Computed values

compound	symmetry	functional	result
α-bismuth	-	PET-OMAD-S (machine-learned potential)	unit cell volume (hexagonal axes, 6 atoms) 206.5 Å³
BaMg2(PO4)2	R-3	r2SCAN	unit cell volume (hexagonal axes, 39 atoms) 471.1 Å³
YAl2Ge2	P-3m1	r2SCAN	unit cell volume (Z = 1) 103.3 Å³
antifluorite potassium sulfide	-	LDA	unit cell volume 373.2 Å³; number of atoms in the cell 12; volume per atom 31.10 Å³
weberite-type La3TaO7	Cmcm	r2SCAN	unit cell volume 660.0 Å³; number of formula units Z 4; volume per atom 15.00 Å³
lanthanum scandate (LaScO3)	R3c	r2SCAN	unit cell volume (hexagonal axes) 402.7 Å³; number of formula units Z 6; volume per atom 13.42 Å³
Ge2Sb2Se5	Cm	MACE-MPA-0 (machine-learned potential)	unit cell volume (Z = 2) 498.1 Å³; volume per atom 27.67 Å³
Sn5Ge4Pb	R3m	GFN1-xTB (tight binding)	unit cell volume (hexagonal axes) 917.7 Å³; number of atoms in the cell 30
TiVNbN3	P3m1	r2SCAN	unit cell volume (Z = 1) 57.83 Å³
Li3Al3Se4S2	Pna2_1	r2SCANh	unit cell volume (Z = 4) 1057 Å³
Rb2ZnO2	I4/mmm	PBEsol	unit cell volume 226.6 Å³; number of formula units Z 2
SnSi3Ge4	Amm2	PET-OMAD-S (machine-learned potential)	unit cell volume 366.4 Å³; number of formula units Z 2; volume per atom 22.90 Å³
ZrSeTe	P3m1	PBE+D3(BJ)	unit cell volume (Z = 1) 79.39 Å³; volume per atom 26.46 Å³
Rb3LiMn2InF11	P4/nmm	r2SCAN+U	unit cell volume (36 atoms) 518.4 Å³
cryolite-type Na3CuF6	-	r2SCAN+U+rVV10	unit cell volume (Z = 2) 234.4 Å³
YIn2GaN4	Pmm2	r2SCAN+rVV10	unit cell volume (8 atoms) 119.1 Å³